First-principles data

NH₄AgBr₃ [P4̄m2] | r2SCAN meta-GGA | interband contribution to ε_2 at 0.5 eV 12 | interband contribution to ε_2 at 0.75 eV 5.9 | interband contribution to ε_2 at 1 eV 3.8 | interband contribution to ε_2 at 1.25 eV 3.6 | interband contribution to ε_2 at 1.5 eV 2.0 | interband contribution to ε_2 at 2 eV 1.4
Ti2C [Fd-3m] | r2SCAN meta-GGA | interband contribution to ε_2 at 0.5 eV 40 | interband contribution to ε_2 at 0.75 eV 50 | interband contribution to ε_2 at 1 eV 50 | interband contribution to ε_2 at 1.25 eV 27 | interband contribution to ε_2 at 1.5 eV 22 | interband contribution to ε_2 at 2 eV 17
GeTe3 [Pmm2] | r2SCAN+rVV10 | interband contribution to ε_2 at 3 eV 8.2 | interband contribution to ε_2 at 5 eV 2.2
HoPtBi [F-43m] | r2SCAN meta-GGA | interband contribution to ε_2 at 3 eV 15 | interband contribution to ε_2 at 5 eV 11
Cs2NaCdF6 [Fm-3m] | r2SCAN meta-GGA | interband contribution to ε_2 at 3 eV 0.00 | interband contribution to ε_2 at 5 eV 0.03
Pd3Cu3Al2 [Pmmm] | r2SCAN meta-GGA | interband contribution to ε_2 at 0.5 eV 98 | interband contribution to ε_2 at 0.75 eV 59 | interband contribution to ε_2 at 1 eV 41 | interband contribution to ε_2 at 1.25 eV 26 | interband contribution to ε_2 at 1.5 eV 21 | interband contribution to ε_2 at 2 eV 16
SnGeTe₃ [P3̄1m] | r2SCAN+rVV10 | interband contribution to ε_2 at 3 eV 14 | interband contribution to ε_2 at 5 eV 9.3
Y₂Ni₃Rh [R3̄m] | r2SCAN meta-GGA | interband contribution to ε_2 at 0.5 eV 54 | interband contribution to ε_2 at 0.75 eV 58 | interband contribution to ε_2 at 1 eV 58 | interband contribution to ε_2 at 1.25 eV 32 | interband contribution to ε_2 at 1.5 eV 27 | interband contribution to ε_2 at 2 eV 25
Ca2IrGa3 [R-3m] | r2SCAN meta-GGA | interband contribution to ε_2 at 3 eV 9.9 | interband contribution to ε_2 at 5 eV 6.5
SrMg₂Ag₂ [I4/mmm] | r2SCAN meta-GGA | interband contribution to ε_2 at 3 eV 3.5 | interband contribution to ε_2 at 5 eV 2.6
Li₄Sr₃Sb₄ [Immm] | r2SCAN+rVV10 | interband contribution to ε_2 at 0.5 eV 0.88 | interband contribution to ε_2 at 0.75 eV 0.71 | interband contribution to ε_2 at 1 eV 1.5 | interband contribution to ε_2 at 1.25 eV 1.5 | interband contribution to ε_2 at 1.5 eV 2.2 | interband contribution to ε_2 at 2 eV 3.2
Ca₄RuZn [C2/c] | r2SCAN meta-GGA | interband contribution to ε_2 at 3 eV 4.7 | interband contribution to ε_2 at 5 eV 2.9
Cu₄TeSeS₂ [I4̄] | r2SCAN meta-GGA | interband contribution to ε_2 at 3 eV 2.4 | interband contribution to ε_2 at 5 eV 2.6
Np2N3 [Ia-3] | r2SCAN meta-GGA | interband contribution to ε_2 at 3 eV 7.7 | interband contribution to ε_2 at 5 eV 7.4
Cu₅AuAl₂ [Pbam] | r2SCAN meta-GGA | interband contribution to ε_2 at 3 eV 12 | interband contribution to ε_2 at 5 eV 6.2
Ti₂Pd₉Zn [P4/mmm] | r2SCAN meta-GGA | interband contribution to ε_2 at 0.5 eV 28 | interband contribution to ε_2 at 0.75 eV 28 | interband contribution to ε_2 at 1 eV 24 | interband contribution to ε_2 at 1.25 eV 36 | interband contribution to ε_2 at 1.5 eV 45 | interband contribution to ε_2 at 2 eV 43
Sr₂Ni₃GaGe₄ [P4̄m2] | r2SCAN meta-GGA | interband contribution to ε_2 at 3 eV 9.1 | interband contribution to ε_2 at 5 eV 7.7
Y₃Zn₉In₂ [Immm] | r2SCAN meta-GGA | interband contribution to ε_2 at 0.5 eV 81 | interband contribution to ε_2 at 0.75 eV 57 | interband contribution to ε_2 at 1 eV 40 | interband contribution to ε_2 at 1.25 eV 31 | interband contribution to ε_2 at 1.5 eV 27 | interband contribution to ε_2 at 2 eV 19
Ba₂Ir₂Zn₃Ga [Cm] | r2SCAN meta-GGA | interband contribution to ε_2 at 3 eV 9.3 | interband contribution to ε_2 at 5 eV 4.1
BaPdPtIn₂ [P4/nmm] | r2SCAN meta-GGA | interband contribution to ε_2 at 0.5 eV 60 | interband contribution to ε_2 at 0.75 eV 38 | interband contribution to ε_2 at 1 eV 33 | interband contribution to ε_2 at 1.25 eV 25 | interband contribution to ε_2 at 1.5 eV 21 | interband contribution to ε_2 at 2 eV 13
Ti₂Mo [I4/mmm] | r2SCAN meta-GGA | interband contribution to ε_2 at 3 eV 19 | interband contribution to ε_2 at 5 eV 11
CaAu₃Ge₂ [C2/m] | r2SCAN meta-GGA | interband contribution to ε_2 at 0.5 eV 58 | interband contribution to ε_2 at 0.75 eV 46 | interband contribution to ε_2 at 1 eV 40 | interband contribution to ε_2 at 1.25 eV 27 | interband contribution to ε_2 at 1.5 eV 24 | interband contribution to ε_2 at 2 eV 25
Nb₂VAuN [P4/mmm] | r2SCAN meta-GGA | interband contribution to ε_2 at 3 eV 15 | interband contribution to ε_2 at 5 eV 6.5
Y₃CuAl₂ [P4/mmm] | r2SCAN meta-GGA | interband contribution to ε_2 at 3 eV 13 | interband contribution to ε_2 at 5 eV 6.3
ordered Sr₀.₈₇₅Ca₀.₁₂₅ [Fm3̄m] | r2SCAN meta-GGA | interband contribution to ε_2 at 3 eV 2.3 | interband contribution to ε_2 at 5 eV 1.7
MnAgAuZn [F-43m] | r2SCAN meta-GGA | interband contribution to ε_2 at 0.5 eV 66 | interband contribution to ε_2 at 0.75 eV 19 | interband contribution to ε_2 at 1 eV 17 | interband contribution to ε_2 at 1.25 eV 21 | interband contribution to ε_2 at 1.5 eV 8.0 | interband contribution to ε_2 at 2 eV 4.0
Y₂ZrPt₉ [P4/mmm] | r2SCAN meta-GGA | interband contribution to ε_2 at 3 eV 23 | interband contribution to ε_2 at 5 eV 11
D019 TiCo₃ | r2SCAN meta-GGA | interband contribution to ε_2 at 3 eV 24 | interband contribution to ε_2 at 5 eV 9.3
Mg₅Pt₆Sn [Cmmm] | r2SCAN meta-GGA | interband contribution to ε_2 at 0.5 eV 51 | interband contribution to ε_2 at 0.75 eV 33 | interband contribution to ε_2 at 1 eV 24 | interband contribution to ε_2 at 1.25 eV 20 | interband contribution to ε_2 at 1.5 eV 16 | interband contribution to ε_2 at 2 eV 13
EuZnPH [P6₃mc] | r2SCAN meta-GGA | interband contribution to ε_2 at 3 eV 7.3 | interband contribution to ε_2 at 5 eV 12
La₂Zn₃Ga₄Sn [P4̄m2] | r2SCAN meta-GGA | interband contribution to ε_2 at 0.5 eV 95 | interband contribution to ε_2 at 0.75 eV 56 | interband contribution to ε_2 at 1 eV 45 | interband contribution to ε_2 at 1.25 eV 40 | interband contribution to ε_2 at 1.5 eV 32 | interband contribution to ε_2 at 2 eV 27
CuAl [P2₁3] | r2SCAN meta-GGA | interband contribution to ε_2 at 3 eV 13 | interband contribution to ε_2 at 5 eV 5.2